Computed values

formula	space group	functional	remark	result
trigonal RbMgNpBr6	#163	r²SCAN+U	-	magnetisation 0.14 T
rhombohedral PdPt2Ag4	#166	r2SCAN meta-GGA	-	mean Bader charge (Pd) -0.12 e; mean Bader charge (Pt) -0.22 e; mean Bader charge (Ag) 0.14 e
orthorhombic LiH2PO4	#33	r2SCAN meta-GGA	-	electronic permittivity 2.24; ionic permittivity 2.48; refractive index 1.50; birefringence 0.017; reflectance below the gap 0.039; electronic polarisability 5.68 Å³ per formula unit
tetragonal Mn3Ni7Ge2	#139	r2SCAN meta-GGA	-	mean Bader charge (Mn) 0.70 e; mean Bader charge (Ni) -0.25 e; mean Bader charge (Ge) -0.16 e
monoclinic Ga2O3	#12	r2SCAN meta-GGA	-	hole mass (harmonic mean over directions) 2.858 m_e
tetragonal NbPd4Pt4	#139	r2SCAN meta-GGA	-	states at the Fermi level per eV per atom of its element (Nb 4d) 0.32; states at the Fermi level per eV per atom of its element (Pd 4d) 0.92; states at the Fermi level per eV per atom of its element (Pt 5d) 0.96
Y6BiSb2Te3	C2/m	r²SCAN+rVV10	-	permittivity at 633 nm (ε1) 7.4; permittivity at 633 nm (ε2) 4.7
La2Sn5Ge	I4mm	r2SCAN meta-GGA	-	elastic constant (C11) 88.1 GPa; elastic constant (C12) 28.6 GPa; elastic constant (C13) 39.0 GPa; elastic constant (C33) 74.6 GPa; elastic constant (C44) 35.0 GPa; elastic constant (C66) 18.3 GPa
triclinic KUH2Cl8	#2	r²SCAN+rVV10	-	volume 28 Å³ per atom
orthorhombic NaTaO3	Pnma	r2SCAN meta-GGA	-	electron mass (along b) 0.42 m_e; electron mass (along a) 0.65 m_e; electron mass (along c) 0.68 m_e
La2NiIr3Ga4	P-4m2	r2SCAN meta-GGA	metallic, and in good metals electrons carry most of the heat	bulk over shear modulus 4.31; longitudinal sound speed 4.07 km/s; transverse sound speed 1.71 km/s; mean sound speed 1.94 km/s; Debye temperature 218 K; minimum lattice thermal conductivity 0.59 W/(m K)
RbNa3Ca4Cl12	Im-3	r²SCAN+rVV10	-	electrons per atom (filled shells, Rb 4p) 6.0; band centre from the valence band top (filled shells, Rb 4p) -8.28 eV; electrons per atom (filled shells, Cl 3p) 5.8; band centre from the valence band top (filled shells, Cl 3p) -0.89 eV